Computed values

With DFT-r2SCAN, we obtain for Ni3Ga2S2 [R-3m] an E_hull of 106 meV per atom, a cohesive energy E_c of 4.07 eV per atom, a total DOS at the Fermi energy of 0.48 per eV per atom, a band-structure Sommerfeld coefficient γ_band of 7.84 mJ/(mol K²) and a theoretical density of 6.37 g/cm3.
With r2SCAN+U, we obtain for Co5SbO8 [C2/c] a 50 K vibrational entropy of 11 J/(mol K), a 100 K vibrational entropy of 56 J/(mol K), a 200 K vibrational entropy of 164 J/(mol K), a 298 K vibrational entropy of 260 J/(mol K), a 600 K vibrational entropy of 472 J/(mol K) and a 1000 K vibrational entropy of 643 J/(mol K).
With DFT-r2SCAN, we obtain for Li3Sc3ZrSe8 [R-3m] a 50 K vibrational entropy of 48 J/(mol K), a 100 K vibrational entropy of 168 J/(mol K), a 200 K vibrational entropy of 370 J/(mol K), a 298 K vibrational entropy of 508 J/(mol K), a 600 K vibrational entropy of 762 J/(mol K) and a 1000 K vibrational entropy of 951 J/(mol K).
With DFT-r2SCAN, we obtain for Nb4CoNi [I422] a heat capacity C_v at 50 K of 33.0 J/(mol K), a heat capacity C_v at 100 K of 90.0 J/(mol K), a heat capacity C_v at 200 K of 129.6 J/(mol K), a heat capacity C_v at 298 K of 140.4 J/(mol K), a heat capacity C_v at 600 K of 147.0 J/(mol K) and a heat capacity C_v at 1000 K of 148.8 J/(mol K).